CuPtNb6 [Pm-3, cubic] by r2SCAN → elastic constant (C11) 371 GPa, elastic constant (C12) 110 GPa, elastic constant (C44) 60.8 GPa
Ga7N5As2 [R3m, rhombohedral] by PET-MAD-S 1.6 (machine-learned potential) → bulk modulus 89 GPa